Simulation summary

| Crystal | Method | net magnetization [Bohr magnetons per atom] |
|---|---|---|
| pyrite-type magnesium ditelluride | r2SCAN+rVV10 | 0.00 |